First-principles data

| crystal | symmetry | theory | result |
|---|---|---|---|
| monoclinic K3 N6 Np1 Th2 | C2/m | r2SCAN shifted to the HSE06 gap | n(589 nm, E ⊥ ab) 2.22; a-axis refractive index at 589 nm 2.75; index of refraction along b at a wavelength of 589 nm 2.76 |
| RbTlGeSeS2 | C2/m | r2SCAN+rVV10 shifted to the HSE06 gap | index of refraction along b at a wavelength of 589 nm 2.50; refractive index (589 nm, 27° from c) 2.53; real part of the refractive index at 589 nm with the electric field 62° off the a axis 2.64 |
| KLi2BiCl6 | R-3 | r2SCAN shifted to the HSE06 gap with spin–orbit coupling | ordinary refractive index at 589 nm 1.90; refractive index at 589 nm for light polarized along c 1.83 |
| orthorhombic Br2 Cl1 In1 Pb1 | Cmcm | r2SCAN shifted to the HSE06 gap with spin–orbit coupling | a-axis refractive index at 589 nm 2.67; index of refraction along b at a wavelength of 589 nm 2.53; refractive index at 589 nm for light polarized along c 2.42 |